Calculated properties

Q: What does r2SCAN meta-GGA give for orthorhombic Cu2Y2Ge3 [Cmcm]?
A: The mean Bader charge on yttrium atoms is 1.63 e, the mean Bader charge on copper atoms is -0.21 e and the mean Bader charge on germanium atoms is -0.95 e.

Q: What does r2SCAN meta-GGA give for IrAsP [P21]?
A: The mean Bader charge on iridium atoms is -0.18 e, the mean Bader charge on arsenic atoms is 0.17 e and the mean Bader charge on phosphorus atoms is 0.02 e.

Q: What does r2SCAN meta-GGA give for Ag8Ga6Sn [R-3]?
A: The mean Bader charge on silver atoms is -0.18 e, the mean Bader charge on gallium atoms is 0.19 e and the mean Bader charge on tin atoms is 0.34 e.

Task: estimate the r2SCAN meta-GGA result for cubic TaPaTl2O6 [Fm-3m].
Answer: mean Bader charge on thallium atoms 0.76 e, mean Bader charge on protactinium atoms 2.98 e, mean Bader charge on tantalum atoms 3.03 e and mean Bader charge on oxygen atoms -1.26 e

Task: estimate the r2SCAN meta-GGA result for monoclinic ZnSiP [C2/m].
Answer: mean Bader charge on zinc atoms 0.65 e, mean Bader charge on silicon atoms 0.49 e and mean Bader charge on phosphorus atoms -1.14 e

Q: What does r2SCAN meta-GGA give for Ti5Ga2Sn [I4/mcm]?
A: The mean Bader charge on titanium atoms is 1.02 e, the mean Bader charge on gallium atoms is -1.58 e and the mean Bader charge on tin atoms is -1.93 e.

Task: estimate the r2SCAN meta-GGA result for monoclinic CoZrSc4 [C2/m].
Answer: mean Bader charge on scandium atoms 1.04 e, mean Bader charge on zirconium atoms -1.61 e and mean Bader charge on cobalt atoms -2.54 e

Task: estimate the r2SCAN meta-GGA result for monoclinic Sn4Ag3 [C2/m].
Answer: mean Bader charge on silver atoms -0.28 e and mean Bader charge on tin atoms 0.21 e